First-principles data

DFT-r2SCAN run on Li2Ni2B (P4/mbm), face: (0 0 1) (remark: with most of the surface rearranged) finished: A({001})/A_total from the Wulff construction = 49 %